Calculated properties

[r2SCAN with spin–orbit coupling] KNa2P3O6N3H3·2H2O [P-1]: valence spin splitting = 0.00 meV, valence spin splitting coefficient α = 0.00 eV Å, conduction spin splitting = 0.00 meV, conduction spin splitting coefficient α = 0.00 eV Å
[HSE06] InGaAl2O6 [C2/c]: theoretical band gap = 3.54 eV